First-principles data

crystal, space group, system, theory, remark, result
Ag2Ga2Te3S, C2, bismuth incorporated on the tellurium sublattice, "r2SCAN+rVV10, against HSE06's band edges", -, donor level below the CBM 1.30 eV; acceptor level above the VBM 0.88 eV; distance of the deepest charge transition level from the closer band edge 0.56 eV
MnGe4SSe4, R3m, -, PBEsol, not the ground state, minimum optical phonon frequency ω_min at the Γ point (imaginary modes negative) 36.97 cm^-1
BaGa2H6, R3m, -, rVV10, -, formation enthalpy -0.10 eV atom⁻¹
ScInIrO6, P-31c, -, r2SCAN, -, formation enthalpy -1.84 eV atom⁻¹
Y(SeO4)F, C2/m, -, r2SCAN, -, atomic volume 14.7 Å^3/atom
La6In2O, Fm-3m, -, r2SCAN, -, "normalized volume derivative of the magnetic moment, (V/M)(dM/dV) 3.00; B 44.0 GPa"
Sr2IrZn3Ga4, P-4m2, -, r2SCAN, -, "ω_p 4.84 eV; root mean square (RMS) electron velocity on the Fermi surface 6.21 ×10⁵ m/s; ρ_0 × λ 14.7 ×10⁻¹⁶ Ω m²; ħω_p,min 2.95 eV; maximum plasma frequency 5.55 eV; product of resistivity and electron mean free path along the most favourable axis 11.1 ×10⁻¹⁶ Ω m²"
monazite-type calcium sulfate, P2_1/c, holes, r2SCAN + SOC, "The holes are so heavy that they may hop rather than move in bands, which the calculation assumes", Seebeck coefficient at 300 K and a carrier concentration of 1e+18 cm⁻³ 751 μV/K; Seebeck coefficient at 300 K and a carrier concentration of 1e+19 cm⁻³ 553 μV/K; Seebeck coefficient at 300 K and a carrier concentration of 1e+20 cm⁻³ 355 μV/K; Seebeck coefficient at 300 K and a carrier concentration of 1e+21 cm⁻³ 165 μV/K
LaRhPdSn2, P4/nmm, -, r2SCAN, -, atomic volume 22.2 Å^3/atom
La6SbSe3S2, C2/m, -, r2SCAN+rVV10, -, absolute value of eQV_zz/h at the sulfur nucleus 1.05 MHz; S NQR frequency ν_NQR (highest line) 0.532 MHz
RbKSeS, P3m1, -, r2SCAN+rVV10, -, energy above the hull (EAH) 19 meV per atom; atomization energy per atom 2.98 eV atom⁻¹; ρ 2.89 g/cm3
CuAlSeS, I212121, -, r2SCAN, -, formation enthalpy -0.85 eV atom⁻¹
copper aluminum ditelluride, I-42d, at 300 K, r2SCAN+rVV10, -, cubic anharmonic force as a percentage of the harmonic force at classical thermal displacements 21; 100 × τ_4ph⁻¹/τ_total⁻¹ for heat-carrying modes 17; tunnelling contribution as a percentage of thermal conductivity 1
Sr2Pt3AgIn4, P-4m2, -, r2SCAN, -, real part ε_1 of the complex permittivity for 633 nm light -9.3; imaginary part of the dielectric function at 633 nm 13
Ba3AsCl3, Pm-3m, -, r2SCAN+rVV10, -, ρ 3.73 g/cm3; signed distance to the hull of all other phases (positive above) 66 meV per atom; atomization energy per atom 4.35 eV atom⁻¹
TmMoO4Cl, C2/m, -, r2SCAN, -, average net Bader charge per Tm atom 2.28 e; average net Bader charge per Mo atom 2.78 e; average net Bader charge per O atom -1.08 e; average net Bader charge per Cl atom -0.74 e